DFT results

- LuIBr [P2$_1$/m, No. 11]: vdW-DF-C09 average DOS within approximately ±0.2 eV of the Fermi level 0.527 states/eV per atom